crystal; space group; case; theory; remark; magnetic moment [μB per atom]
CoICl; Pna2_1, No. 33; -; r2SCAN+U+rVV10; -; 0.00
CsBaUO4; I4mm; -; r2SCAN+U; -; 0.00
MnSnS3 (manganese tin sulfide); P2_1/m, No. 11; spin-polarized, FM; optB88-vdW; -; 0.81
Ti5Al2C3 MAX phase; -; -; GGA-PBEsol; -; 0.00
BiZrO4; P-1; -; r2SCAN+rVV10; -; 0.00
Sc5Ge2Te2; Cmce, No. 64; -; r²SCAN; -; 0.23
Pb2Lu2O7; Fd-3m; -; r²SCAN; -; 0.00
CaPo; Fm-3m; -; HSE06+D3; -; 0.00
K2MnI3Cl3; Fmm2; -; r²SCAN; -; 0.34
chalcopyrite copper gallium sulfide; I-42d, No. 122; -; r²SCAN; -; 0.00
YUO4 (yttrium uranium oxide); P4/mmm, No. 123; (001) plane strained biaxially by +2.4%; GGA-PBEsol; -; 0.17
MnFe3Nb8O24; P2; -; r2SCAN+U; the magnetic order is undecided; 0.19